First-principles data

When Al2CoSi2 in C2/m, monoclinic is calculated with r²SCAN, the elastic constant (C11) is 284 GPa, the elastic constant (C12) is 87.4 GPa, the elastic constant (C13) is 70.8 GPa, the elastic constant (C22) is 213 GPa, the elastic constant (C23) is 88.1 GPa and the elastic constant (C33) is 238 GPa. When Ti2Te3 in C2/m, monoclinic is calculated with r²SCAN, the elastic constant (C44) is 35.6 GPa, the elastic constant (C55) is 29.6 GPa, the elastic constant (C66) is 39.7 GPa, the elastic constant (C15) is 1.1 GPa, the elastic constant (C25) is -2.6 GPa and the elastic constant (C35) is -7.8 GPa. We ran r²SCAN on Zn3Mg9Sr in C2/m, monoclinic and found that its elastic constant (C44) is 39.8 GPa, its elastic constant (C55) is 21.8 GPa, its elastic constant (C66) is 26.9 GPa, its elastic constant (C15) is 0.5 GPa, its elastic constant (C25) is -6.1 GPa and its elastic constant (C35) is 2.7 GPa. We ran r²SCAN on IrRhRuTi in Pmmm, orthorhombic and found that its elastic constant (C11) is 415 GPa, its elastic constant (C12) is 218 GPa, its elastic constant (C13) is 212 GPa, its elastic constant (C22) is 390 GPa, its elastic constant (C23) is 232 GPa and its elastic constant (C33) is 389 GPa. We ran r²SCAN on Ca4HoO10B3 in Cm, monoclinic and found that its elastic constant (C46) is 5.5 GPa. When NbAs in Pnma is calculated with r²SCAN, the elastic constant (C44) is 71.0 GPa, the elastic constant (C55) is 119 GPa and the elastic constant (C66) is 137 GPa. When magnesium hafnate in R-3, rhombohedral is calculated with r²SCAN, the elastic constant (C11) is 308 GPa, the elastic constant (C12) is 137 GPa, the elastic constant (C13) is 83.2 GPa, the elastic constant (C33) is 246 GPa, the elastic constant (C44) is 75.6 GPa and the elastic constant (C14) is 12.8 GPa. When Al4Ca3Si2 in C2/m, monoclinic is calculated with r²SCAN, the elastic constant (C46) is -8.1 GPa. When SnZr2Ca3N6 in C2/m, monoclinic is calculated with r²SCAN, the elastic constant (C44) is 105 GPa, the elastic constant (C55) is 105 GPa, the elastic constant (C66) is 116 GPa, the elastic constant (C15) is 6.0 GPa, the elastic constant (C25) is -6.4 GPa and the elastic constant (C35) is 0.4 GPa. We ran r²SCAN on WTa6 in R-3, rhombohedral and found that its elastic constant (C15) is -3.6 GPa. When Y6Ge2AsS3 in C2/m, monoclinic is calculated with r²SCAN, the elastic constant (C46) is -8.3 GPa. When Al3IrCa3Si2 in P-62m, hexagonal is calculated with r²SCAN, the elastic constant (C11) is 121 GPa, the elastic constant (C12) is 49.9 GPa, the elastic constant (C13) is 55.5 GPa, the elastic constant (C33) is 162 GPa and the elastic constant (C44) is 70.9 GPa.